Computed values

ZrFe4Au (F-43m, No. 216)
functional: r²SCAN+rVV10
total magnetic moment: 9.21 μB/formula unit

CsLuO2 (P63/mmc, No. 194)
functional: r²SCAN
total magnetic moment: 0.00 μB/formula unit

NiPd5 (P4/mmm, No. 123)
functional: r²SCAN
total magnetic moment: 2.67 μB/formula unit

La2GeI2 (R-3m)
functional: r²SCAN
total magnetic moment: 0.00 μB/formula unit

MnPtGa2 (P4/mmm)
functional: WC
remark: not the ground state
total magnetic moment: 2.15 μB/formula unit

MgWRh2 (Fm-3m, No. 225)
functional: r²SCAN
total magnetic moment: 1.38 μB/formula unit

Co9S8 (Fm-3m, No. 225)
functional: r²SCAN
remark: the magnetic order is undecided
total magnetic moment: 0.00 μB/formula unit

Y2AlBN4 (I-4, No. 82)
functional: HSE
total magnetic moment: 0.00 μB/formula unit

Rh16(BO3)15(NO3) (R3, No. 146)
functional: B3LYP
total magnetic moment: 0.00 μB/formula unit

MgZn2Te3 (Cc, No. 9)
functional: HSE06+D3
total magnetic moment: 0.00 μB/formula unit

α-Sr2VO4 (I4/mmm, No. 139)
functional: r²SCAN
remark: other calculations of this phase find no net moment
total magnetic moment: 1.00 μB/formula unit

AgCuF5 (C2/c, No. 15)
functional: r²SCAN
total magnetic moment: 0.00 μB/formula unit